At the r2SCAN+SOC level, monoclinic TlP2IO8 (No. 12) shows a valence spin splitting of 0.00 meV, a valence spin splitting coefficient α of 0.00 eV Å, a conduction spin splitting of 0.00 meV and a conduction spin splitting coefficient α of 0.00 eV Å. According to r2SCAN+SOC, orthorhombic calcium lanthanum copper telluride CaLaCuTe3 (No. 63) has a valence spin splitting of 0.00 meV, a valence spin splitting coefficient α of 0.00 eV Å, a conduction spin splitting of 0.00 meV and a conduction spin splitting coefficient α of 0.00 eV Å.